According to r2SCAN, the ML WS2/amorphous Be0.7Si0.3O1.3 interface (remark: a learned potential made the glass; this method failed its lab check) has an insulator mass density ρ of 2.296 g cm⁻³ and an optical permittivity of the dielectric of 2.392.
At the r2SCAN level, the 4H-SiC/amorphous P0.8Ta0.2O2.5 interface (remark: a learned potential made the glass) shows an insulator mass density ρ of 2.806 g cm⁻³ and an optical permittivity of the dielectric of 2.227.
At the r2SCAN level, the Si/amorphous ZrN0.52O1.22 interface (remark: a learned potential made the glass; this method failed its lab check) shows an insulator mass density ρ of 5.437 g cm⁻³ and an optical permittivity of the dielectric of 5.655.
At the r2SCAN level, the Si/amorphous Mg2P2O7 interface (remark: a learned potential made the glass; this method failed its lab check) shows an insulator mass density ρ of 2.420 g cm⁻³ and an optical permittivity of the dielectric of 2.218.
At the r2SCAN level, the ML MoS2/amorphous Al0.6Si0.4O1.7 interface (remark: a learned potential made the glass; this method failed its lab check) shows an insulator mass density ρ of 2.423 g cm⁻³ and an optical permittivity of the dielectric of 2.313.
At the r2SCAN level, the 4H-SiC/amorphous Al0.6Y0.4O1.5 interface (remark: a learned potential made the glass) shows an insulator mass density ρ of 3.874 g cm⁻³ and an optical permittivity of the dielectric of 3.138.
At the r2SCAN level, the GaN/amorphous Ti0.6La0.4O1.1N0.47 interface (remark: a learned potential made the glass) shows an insulator mass density ρ of 4.858 g cm⁻³ and an optical permittivity of the dielectric of 5.337.
According to r2SCAN, the ML MoS2/amorphous Al0.5Ti0.5O1.5N0.17 interface (remark: a learned potential made the glass; this method failed its lab check) has an insulator mass density ρ of 3.185 g cm⁻³ and an optical permittivity of the dielectric of 3.924.
At the r2SCAN level, the GaN/amorphous B0.7Ge0.3O1.65 interface (remark: a learned potential made the glass) shows an insulator mass density ρ of 2.295 g cm⁻³ and an optical permittivity of the dielectric of 2.135.
At the r2SCAN level, the 4H-SiC/amorphous Si0.7Mg0.3O1.7 interface (remark: a learned potential made the glass) shows an insulator mass density ρ of 2.365 g cm⁻³ and an optical permittivity of the dielectric of 2.247.
According to r2SCAN, amorphous Lu0.7Hf0.3O1.65 on Si (remark: a learned potential made the glass; this method failed its lab check) has an insulator mass density ρ of 9.169 g cm⁻³ and an optical permittivity of the dielectric of 3.790.
According to r2SCAN, the GaN/amorphous Y0.6P0.4O1.9 interface (remark: a learned potential made the glass) has an insulator mass density ρ of 3.871 g cm⁻³ and an optical permittivity of the dielectric of 2.956.
At the r2SCAN level, the GaP/amorphous Si0.1Zr0.9O2 interface (remark: a learned potential made the glass; this method failed its lab check) shows an insulator mass density ρ of 4.915 g cm⁻³ and an optical permittivity of the dielectric of 4.237.
At the r2SCAN level, the GaN/amorphous Si0.7Hf0.3O1.71N0.19 interface (remark: a learned potential made the glass) shows an insulator mass density ρ of 3.913 g cm⁻³ and an optical permittivity of the dielectric of 2.648.
According to r2SCAN, the ML MoTe2/amorphous Y0.6Ga0.4O1.5 interface (remark: a learned potential made the glass; this method failed its lab check) has an insulator mass density ρ of 5.062 g cm⁻³ and an optical permittivity of the dielectric of 3.655.